Calculated properties

MnIrCl6 in C2, sheet, 2 layers / DFT (LDA) (remark: doubtful: the cells may differ in a second way, such as a distortion that only some of them made, so their differences needn't come from the stated change) / cleaving energy: 0.20 J/m²
AgS2 in Fmmm, No. 69, nanosheet, 2-layer stack / r2SCAN+D3(BJ) / cleaving energy: 0.36 J/m²